Computed values

TiAuZn4 [P6/mmm] | DFT (PBEsol) | unit-cell volume (6 atoms) 88.02 Å³
MoN₂Zr [P-3m1] | PET-OMat-S (machine-learned potential) | unit-cell volume 44.77 Å³ | number of atoms in the cell 4
AuInTe2 [I-42d] | r2SCAN meta-GGA | unit-cell volume 533.8 Å³ | number of formula units Z 4 | volume per atom 33.36 Å³
Cl₂GaI [C2/m] | optPBE-vdW | unit-cell volume (Z = 4) 564.6 Å³
I₃PSn₃ [R3m] | r²SCAN+rVV10 | unit-cell volume (hexagonal axes, Z = 3) 767.8 Å³
CaSn4Se5 [R-3m] | DFT (PBEsol) | unit-cell volume (hexagonal axes) 793.4 Å³ | number of atoms in the cell 30
aluminum monoxycarbide [P-4m2] | MACE-MPA-0 (machine-learned potential) | unit-cell volume 45.12 Å³ | number of formula units Z 1
pseudowollastonite-type barium germanate | r2SCAN meta-GGA | unit-cell volume (60 atoms) 1098 Å³
BST50 [Pmm2] | PET-OMAD-S+D3(BJ) (machine-learned potential) | unit-cell volume (10 atoms) 119.3 Å³
B2 TiRu [Pm-3m] | DFT-LDA | unit-cell volume (Z = 1) 27.56 Å³
C₄HfSi₂W [P3m1] | r2SCAN meta-GGA | unit-cell volume 98.17 Å³ | number of formula units Z 1 | volume per atom 12.27 Å³
B₃HgLiO₆ [C2/m] | HSE06 hybrid DFT | unit-cell volume (44 atoms) 635.8 Å³ | volume per atom 14.45 Å³
AgAuPd₂ [Cmmm] | DFT (PBE) | unit-cell volume 133.9 Å³ | number of formula units Z 2
HfV2SiC4 [P3m1] | HSE12 | unit-cell volume 96.03 Å³ | number of atoms in the cell 8
STe₃Zn₄ [P3m1] | DFT (PBEsol) | unit-cell volume (8 atoms) 205.4 Å³ | volume per atom 25.68 Å³
Si2C3 [R3m] | rev-vdW-DF2 | unit-cell volume (hexagonal axes, 30 atoms) 298.8 Å³
CoMn [P3m1] | MACE-MPA-0 (machine-learned potential) | unit-cell volume (Z = 2) 43.09 Å³ | volume per atom 10.77 Å³
Zr2GeAs3 [P-4m2] | r²SCAN+rVV10 | unit-cell volume (6 atoms) 113.2 Å³
SnGe2SiSe4S4 [P2] | PET-OMat-S (machine-learned potential) | unit-cell volume 341.6 Å³ | number of formula units Z 1
B2 AuCd [Pm-3m] | PET-OMAD-S (machine-learned potential) | unit-cell volume 36.49 Å³ | number of atoms in the cell 2
C₂MoV [P-3m1] | DFT (PBEsol) | unit-cell volume (4 atoms) 38.90 Å³
Gd3W2B10 [P2/m] | r2SCAN meta-GGA | unit-cell volume (15 atoms) 167.6 Å³
F₆GeTe [R-3] | r2SCAN meta-GGA | unit-cell volume (hexagonal axes) 468.8 Å³ | number of atoms in the cell 24
Zr2SiAs3 [Pmn21] | r2SCAN meta-GGA | unit-cell volume 223.1 Å³ | number of formula units Z 2